First-principles data

Compound & Symmetry & Method & Remark & Heat of formation [eV atom⁻¹] \\
\hline
manganese zinc cobalt selenide MnZnCo$_2$Se$_4$ & #111 & MACE-MPA-0 (machine-learned potential) & doubtful: it relaxed to a cell whose proportions differ from the given one's by over 8% & -0.32 \\
K$_3$HSe & #221 & r2SCAN+rVV10 & - & -0.88 \\
Sc2Ru12P7 & P-6 & r²SCAN & - & -0.79 \\
rubidium tungsten molybdenum nitride Rb$_2$WMoN$_4$ & #82 & r²SCAN & - & -0.56 \\
ScZrAuZn & P4mm & MACE-MPA-0 (machine-learned potential) & - & -0.49 \\
magnesium platinum molybdenum oxide MgPtMoO$_6$ & #13 & r²SCAN & - & -1.80 \\
TiNiCo2 & P4/mmm & RPA@PBEsol & doubtful: it includes the strain energy of another functional's geometry & -0.23 \\
tetragonal Heusler Rh$_2$FeSb & - & PBEsol & - & -0.21 \\